rev-vdW-DF2 run on WNi3Zn2 (P4/mmm) finished: enthalpy of formation = -0.17 eV per atom
MACE-MPA-0 (machine-learned potential) run on RhSnPb (Pba2), superlattice period 2 + 2 finished: enthalpy of formation = -0.23 eV per atom
MACE-MPA-0+D3(BJ) (machine-learned potential) run on InPTe (C2/m) finished: enthalpy of formation = -0.02 eV per atom
r2SCAN+U run on RbCuO (I4/mmm) finished: enthalpy of formation = -1.12 eV per atom
PBEsol run on Sc2Ni2Sn (P4/mbm) finished: enthalpy of formation = -0.64 eV per atom
r2SCAN+rVV10 run on SrMo6Te8 (R-3) finished: enthalpy of formation = -0.49 eV per atom
LDA run on Y2VSbO8 (I-4m2) (remark: doubtful: it includes the strain energy of another functional's geometry) finished: enthalpy of formation = -2.98 eV per atom
PBEsol run on Cs2KCl3 (P-3m1) finished: enthalpy of formation = -1.99 eV per atom